Simulation summary

| crystal | space group | theory | remark | result |
|---|---|---|---|---|
| S3 Se1 W2 | P3m1, No. 156 | PET-OMAD-S+D3(BJ) (machine-learned potential) | - | unit-cell volume (6 atoms) 102.4 Å³ |
| Ge2 Pb1 | P-3m1, No. 164 | r²SCAN | - | volume of the conventional unit cell 172.8 Å³; number of formula units Z 2; volume per atom 28.80 Å³ |
| SiGeO4 | C2 | MACE-MPA-0 (machine-learned potential) | - | cell volume V 526.4 Å³; number of formula units Z 6; volume per atom 14.62 Å³ |
| Cs1 O6 Sc1 Se2 | Pnma, No. 62 | PBEsol | - | unit cell volume (40 atoms) 689.6 Å³ |
| ErLi2Au3 | P4/mmm | MS-B86bl | not the ground state; doubtful: the cell isn't fully relaxed | unit cell volume (Z = 1) 105.9 Å³ |
| CoRhSn4 | I4/mcm | r²SCAN | - | cell volume (Z = 4) 474.0 Å³ |
| Ba5Pd4Cu4 | Immm | r2SCAN+rVV10 | - | conventional cell volume 677.0 Å³; number of formula units Z 2 |
| Al1 Cu2 La1 | R-3m, No. 166 | PET-MAD-S 1.6 (machine-learned potential) | - | unit cell volume (hexagonal axes) 234.9 Å³; number of formula units Z 3 |
| B3 C5 K1 | Amm2, No. 38 | SevenNet-l3i5 (machine-learned potential) | - | cell volume V 254.4 Å³; number of atoms in the cell 18; volume per atom 14.13 Å³ |
| Nb1 S10 Ta3 | Cm, No. 8 | PBEsol | - | unit cell volume 668.3 Å³; number of formula units Z 2 |
| W5RuPt4 | P4/mmm | PET-OMAD-S (machine-learned potential) | - | volume of the unit cell 149.5 Å³; number of atoms in the cell 10 |
| As1 Na1 Sn1 | P6₃mc, No. 186 | r2SCAN+rVV10 | - | volume of the unit cell (Z = 2) 161.0 Å³ |
| half-Heusler HfIrAs | - | HSE06 | - | volume of the conventional unit cell (12 atoms) 222.6 Å³; volume per atom 18.55 Å³ |
| Ni2 Si1 V1 | Pmm2, No. 25 | PET-OMat-S (machine-learned potential) | - | unit cell volume 46.39 Å³; number of atoms in the cell 4; volume per atom 11.60 Å³ |
| As2 Ca1 Pt2 Zr1 | P6₃/mmc, No. 194 | r²SCAN | - | unit cell volume 237.0 Å³; number of atoms in the cell 12 |
| Heusler LiAg₂In | Fm-3m, No. 225 | optB88-vdW | - | unit cell volume 290.6 Å³; number of formula units Z 4 |